Simulation summary

CuTl₂PSe₂ in I4̄m2 by vdW-DF3-opt1 -> volume of the unit cell 314.2 Å³, number of atoms in the cell 12
CaPt₂Al in P6₃/mmc by r2SCAN -> cell volume 154.0 Å³, number of atoms in the cell 8, volume per atom 19.25 Å³
GaP in R3̄m by PBEsol -> conventional cell volume (hexagonal axes) 242.1 Å³, number of formula units Z 6, volume per atom 20.18 Å³
WHfTaC₃ in Imm2 by r2SCAN -> unit cell volume (12 atoms) 134.5 Å³
tetragonal ZrO₂ by LDA -> unit cell volume (6 atoms) 64.78 Å³
Sr₆SiN₂S in P4/mmm by PET-MAD-S 1.6 (machine-learned potential) -> volume of the unit cell 263.0 Å³, number of atoms in the cell 10
RuSi in P63/mmc by AM05 -> cell volume V 55.45 Å³, number of atoms in the cell 4
MgAgAsO₄ in Cmcm by HSE06 -> unit cell volume (28 atoms) 340.8 Å³, volume per atom 12.17 Å³
Ga₆Al₂PNAs₆ in Amm2 by PBEsol -> unit cell volume 656.7 Å³, number of atoms in the cell 32
Ni₂BC in Cc by PET-OMat-S (machine-learned potential) -> unit cell volume (Z = 8) 267.1 Å³
MgCo₂Al in P4/mmm by r2SCAN -> volume of the conventional unit cell (Z = 1) 51.92 Å³, volume per atom 12.98 Å³
Ni₂Au₃Zn₂Ga in P4/mmm by r2SCAN -> unit cell volume (32 atoms) 454.1 Å³, volume per atom 14.19 Å³
C₄Cl₃CoO₄Si in R3 by LDA+U -> unit cell volume (hexagonal axes, Z = 3) 646.5 Å³
HgZn₅S₃Se₃ in P3m1 by r2SCAN -> cell volume V 265.8 Å³, number of formula units Z 1, volume per atom 22.15 Å³
Cs₂GaCl₅ in I4mm by r2SCAN -> conventional cell volume (16 atoms) 555.7 Å³, volume per atom 34.73 Å³
hexagonal PdTe by SCAN+rVV10 -> cell volume V (4 atoms) 84.06 Å³, volume per atom 21.02 Å³
MoPt2-type CrNi₂ by PET-OMAD-S (machine-learned potential) -> unit cell volume (Z = 2) 63.00 Å³
AlCu in R3̄m by LDA -> unit-cell volume (hexagonal axes, Z = 3) 77.31 Å³, volume per atom 12.89 Å³
Ta₄Nb₅ in I4/mmm by r2SCAN -> unit-cell volume (Z = 2) 324.5 Å³, volume per atom 18.03 Å³
BaTaIr in P4/nmm by r2SCAN -> cell volume V 166.6 Å³, number of atoms in the cell 6, volume per atom 27.77 Å³
Cs2AgAuTe2 in P-6m2 by LDA -> unit-cell volume (Z = 1) 205.6 Å³, volume per atom 34.26 Å³
ordered Hg₂SnS₂.₅Te₀.₅ in P3m1 by LDA -> conventional cell volume 261.4 Å³, number of atoms in the cell 12
In3BN2P2 in P-4m2 by PBEsol -> cell volume 132.4 Å³, number of formula units Z 1, volume per atom 16.55 Å³
LaCo₂Ni₂Zn in Ama2 by PET-OMat-S (machine-learned potential) -> unit-cell volume (24 atoms) 358.7 Å³, volume per atom 14.95 Å³